Calculated properties

compound  space group  case  method  mean surface energy [J/m²]  mean tensile surface stress averaged over directions [N/m]
CdZn4Se4S  Imm2  (010) surface, ending in Se over Zn and Zn and, on the other side, ending in Se over Zn and CdS  r²SCAN  0.40  0.5